{"compound": "AlO3Y perovskite", "method": "PBE", "theoretical bandgap [eV]": 5.65}
{"compound": "rutile O2Ru", "system": "using the RhO2 cell parameters", "method": "r²SCAN", "theoretical bandgap [eV]": 0.00, "experimental value": "unstrained O2Ru (rutile, P42/mnm): band gap = 0 eV (metallic, no gap)"}
{"compound": "ZnTe", "space_group": "F-43m", "method": "r²SCAN", "theoretical bandgap [eV]": 1.79, "experimental value": "band gap = 2.26 eV (298 K)"}
{"compound": "BNb2", "space_group": "P-3m1, no. 164", "system": "using the Nb2C cell parameters", "method": "r²SCAN", "theoretical bandgap [eV]": 0.00}
{"compound": "NbO3Tl", "space_group": "R3m, no. 160", "method": "HSE06", "theoretical bandgap [eV]": 2.14}
{"compound": "Ga4Se3S", "space_group": "P3m1", "method": "HSE06@PBE", "theoretical bandgap [eV]": 1.87}
{"compound": "Li3N2Y", "space_group": "P-3m1, no. 164", "method": "DD-r²SCANH with spin-orbit coupling", "theoretical bandgap [eV]": 3.00}
{"compound": "Cl6Na2Te", "space_group": "R-3, no. 148", "method": "HSE06", "theoretical bandgap [eV]": 3.86}